{"formula": "rock salt TlCl", "sg": "Fm-3m, No. 225", "xc": "r2SCAN+rVV10", "theoretical density [g/cm3]": 6.18, "E_hull (compound itself excluded from the hull) [meV atom⁻¹]": 38, "cohesive energy Ec [eV atom⁻¹]": 3.01, "experimental value": "density 6.37 g/cm³ (NaCl structure); TlCl (Pm-3m): cohesive energy 508 kJ/mol (heats of formation)"}
{"formula": "HfGeTi2O8", "sg": "I-4m2", "xc": "PBEsol", "theoretical density [g/cm3]": 5.703, "nearest-neighbor distance averaged over all atoms [angstrom]": 1.833, "a-axis length [angstrom]": 6.517, "unit cell dimension c [angstrom]": 6.511, "avg. distance from Ti to its 4 NNs [angstrom]": 1.807}
{"formula": "CsSnBr3", "sg": "Im-3, No. 204", "xc": "r2SCAN+rVV10", "theoretical density [g/cm3]": 4.26, "E_hull (compound itself excluded from the hull) [meV atom⁻¹]": 3, "cohesive energy Ec [eV atom⁻¹]": 3.09}
{"formula": "NH4Cl3", "sg": "R3m, No. 160", "xc": "r2SCAN+D4", "theoretical density [g/cm3]": 1.90}
{"formula": "Cr5ReSi2", "sg": "P-4m2", "xc": "r2SCAN", "theoretical density [g/cm3]": 8.62, "E_hull (compound itself excluded from the hull) [meV atom⁻¹]": -1, "cohesive energy Ec [eV atom⁻¹]": 4.46, "DOS at the Fermi level [per eV per atom]": 0.59}
{"formula": "Cs2MnSe4", "sg": "I-42d", "xc": "r2SCAN", "theoretical density [g/cm3]": 4.17, "E_hull (compound itself excluded from the hull) [meV atom⁻¹]": 53, "cohesive energy Ec [eV atom⁻¹]": 3.06}
{"formula": "K4Na2S3", "sg": "Ama2, No. 40", "xc": "r2SCAN+rVV10", "theoretical density [g/cm3]": 2.10, "E_hull (compound itself excluded from the hull) [meV atom⁻¹]": 30, "cohesive energy Ec [eV atom⁻¹]": 2.95}
{"formula": "Os3Pt", "sg": "P63/mmc, No. 194", "xc": "r2SCAN", "theoretical density [g/cm3]": 22.28, "E_hull (compound itself excluded from the hull) [meV atom⁻¹]": 170, "cohesive energy Ec [eV atom⁻¹]": 7.34, "DOS at the Fermi level [per eV per atom]": 0.77}